Computed values

| Formula | Space group | Functional | Remark | Formation energy from the elements [eV per atom] |
|---|---|---|---|---|
| monoclinic CaN | C2/m, monoclinic | r²SCAN | - | -0.9 |
| melilite-type Sr<sub>2</sub>MnSi<sub>2</sub>O<sub>7</sub> | - | r²SCAN+U | - | -3.1 |
| monoclinic Ba<sub>2</sub>SrNbO<sub>6</sub> | C2/m, monoclinic | r²SCAN | - | -2.9 |
| β-Mg2P2O7 | C2/m | optB88-vdW | - | -2.7 |
| rhombohedral Ca<sub>4</sub>P<sub>2</sub>HBr | R-3m, rhombohedral | HSE | doubtful: it includes the strain energy of another functional's geometry | -1.3 |
| orthorhombic Rh<sub>2</sub>PbAs | Pmc2<sub>1</sub>, orthorhombic | GGA-PBEsol | - | -0.2 |
| monoclinic LaAc<sub>5</sub>P<sub>6</sub> | C2/m, monoclinic | r²SCAN+rVV10 | - | -1.8 |
| rhombohedral SrCu<sub>2</sub>Be | R-3m, rhombohedral | r²SCAN | - | 0.0 |
| hexagonal Nb<sub>3</sub>Ir<sub>2</sub>In<sub>3</sub> | P-62m, hexagonal | r²SCAN | - | -0.3 |
| monoclinic Hf<sub>5</sub>C<sub>4</sub>O | C2/m, monoclinic | r²SCAN | - | -1.5 |
| monoclinic Mn<sub>2</sub>Fe | C2/c, monoclinic | r²SCAN | - | 0.1 |
| orthorhombic SrCu<sub>3</sub>O<sub>3</sub> | Cmmm, orthorhombic | r²SCAN | - | -1.3 |
| tetragonal Cd<sub>4</sub>HgO<sub>5</sub> | I4/m, tetragonal | r²SCAN | - | -1.1 |
| tetragonal W<sub>5</sub>NiIr<sub>4</sub> | P4/m, tetragonal | r²SCAN | - | -0.2 |
| triclinic Tl<sub>2</sub>BiAuBr<sub>6</sub> | P1, triclinic | r²SCAN+rVV10 | - | -0.7 |
| monoclinic Cu<sub>2</sub>MoBr<sub>6</sub> | C2/m, monoclinic | r²SCAN+U+rVV10 | - | -0.6 |
| tetragonal ThPaSbN<sub>2</sub> | I4mm, tetragonal | r²SCAN | - | -1.8 |
| monoclinic PtPdTe<sub>2</sub>Se<sub>2</sub> | P2<sub>1</sub>/c, monoclinic | GGA-PBEsol | - | -0.3 |
| cubic V<sub>2</sub>MnCo<sub>3</sub>Ga<sub>2</sub> | Pn-3m, cubic | r²SCAN | - | -0.3 |
| hexagonal La<sub>6</sub>NiBi<sub>2</sub> | P-62m, hexagonal | r²SCAN+rVV10 | - | -0.6 |
| Ba2Ti2O5 | P4/mmm | r²SCAN | - | -3.1 |
| orthorhombic Ni<sub>8</sub>ZnSi<sub>2</sub> | Immm, orthorhombic | r²SCAN | - | -0.3 |
| monoclinic Y<sub>2</sub>Ir<sub>2</sub>In | C2/c, monoclinic | r²SCAN | - | -0.9 |
| tetragonal RuMo<sub>2</sub>SiN<sub>2</sub> | P4mm, tetragonal | RPA@r²SCAN | - | -0.1 |